When AgGe$_2$Br$_5$ in C2/m, no. 12 is calculated with r2SCAN+rVV10, the cell volume V is 457.6 Å³ and the number of formula units Z is 2. We ran SevenNet-l3i5 (machine-learned potential) on TaRhCu$_2$ in Pmmn, no. 59 and found that its volume of the conventional unit cell (Z = 2) is 110.7 Å³ and its volume per atom is 13.83 Å³. We ran r2SCAN on FePd5Cu4 in P4/mmm and found that its cell volume (10 atoms) is 133.6 Å³. We ran r2SCAN on ordered In$_{0.75}$Al$_{0.25}$P$_{0.75}$As$_{0.25}$ in Amm2, no. 38 and found that its volume of the conventional unit cell is 399.6 Å³ and its number of atoms in the cell is 16. When NaAgRuBr$_6$ in P$\bar{3}$1c, no. 163 is calculated with r2SCAN+rVV10, the conventional cell volume is 479.5 Å³ and the number of formula units Z is 2. We ran r2SCAN on pyrochlore NaTaO$_3$ and found that its unit cell volume is 1130 Å³ and its number of atoms in the cell is 80. We ran HSE06 on Cu3AgO4 in Fmmm and found that its volume of the unit cell is 380.5 Å³, its number of atoms in the cell is 32 and its volume per atom is 11.89 Å³. We ran r2SCAN+rVV10 on C14H26N2O12Zn in P-1 and found that its cell volume V (Z = 1) is 473.0 Å³ and its volume per atom is 8.600 Å³. When Ti$_2$CN in P4/mmm, no. 123 is calculated with r2SCAN, the unit cell volume is 39.12 Å³ and the number of atoms in the cell is 4. We ran r2SCAN on Cs$_2$GeAs$_2$ in Ibam, no. 72 and found that its volume of the unit cell (Z = 4) is 748.8 Å³ and its volume per atom is 37.44 Å³. We ran r2SCAN on BaLuHO$_2$ in P3$_2$21, no. 154 and found that its volume of the unit cell is 238.2 Å³ and its number of formula units Z is 3. When Ti in P6/mmm is calculated with SCAN, the unit cell volume (3 atoms) is 50.79 Å³.